First-principles data

Task: estimate the r2SCAN+U+rVV10 result for GdCrI6 (C2).
Answer: mean combined spin moment of each Gd atom and the polarization it induces 7 Bohr magnetons and mean combined spin moment of each Cr atom and the polarization it induces 3 Bohr magnetons

Task: estimate the DFT (r2SCAN) result for C10H8MnN14 (P-1).
Answer: mean combined spin moment of each Mn atom and the polarization it induces 4.95 Bohr magnetons

Q: What does DFT (r2SCAN) give for La4CoGa (C2/c)?
A: The mean combined spin moment of each Co atom and the polarization it induces is 0.76 Bohr magnetons.

Q: What does DFT (r2SCAN) give for Ca2ScOsO6 (P2_1/c)?
A: The mean combined spin moment of each Os atom and the polarization it induces is 2.88 Bohr magnetons.

Q: What does r2SCAN+U give for Ni2(O3)(SO4) (Pmn2_1)?
A: The mean combined spin moment of each Ni atom and the polarization it induces is 2 Bohr magnetons.

Q: What does r2SCAN+U+rVV10 give for CrF5 (C2/c)?
A: The mean combined spin moment of each Cr atom and the polarization it induces is 1 Bohr magnetons.

Q: What does r2SCAN+U give for MgCoMn3O8 (R-3m)?
A: The mean combined spin moment of each Co atom and the polarization it induces is 3 Bohr magnetons and the mean combined spin moment of each Mn atom and the polarization it induces is 3 Bohr magnetons.

Task: estimate the DFT (r2SCAN) result for RbFeTe2 (C2/c).
Answer: mean combined spin moment of each Fe atom and the polarization it induces 4.03 Bohr magnetons

Q: What does DFT (r2SCAN) give for La3TiSe6 (Cmc2_1)?
A: The mean combined spin moment of each Ti atom and the polarization it induces is 1 Bohr magnetons.

Task: estimate the r2SCAN+U result for MgNiSnO4 (Imma).
Answer: mean combined spin moment of each Ni atom and the polarization it induces 2 Bohr magnetons

Q: What does DFT (r2SCAN) give for CsFe2S3 (Cmcm)?
A: The mean combined spin moment of each Fe atom and the polarization it induces is 3.71 Bohr magnetons.

Task: estimate the DFT (r2SCAN) result for AgPdAsO6 (P-31c).
Answer: mean combined spin moment of each Ag atom and the polarization it induces 1.7 Bohr magnetons

Task: estimate the r2SCAN+U result for Zn2FeTeO6 (P1).
Answer: mean combined spin moment of each Fe atom and the polarization it induces 4 Bohr magnetons

Task: estimate the DFT (r2SCAN) result for CaCu2O3 (Pmmn).
Answer: mean combined spin moment of each Cu atom and the polarization it induces 0.65 Bohr magnetons

Q: What does r2SCAN+U give for CaNiSi2O6 (C2/c)?
A: The mean combined spin moment of each Ni atom and the polarization it induces is 2 Bohr magnetons.

Task: estimate the DFT (r2SCAN) result for AgPt(SO4)2 (C2/m).
Answer: mean combined spin moment of each Pt atom and the polarization it induces 1 Bohr magnetons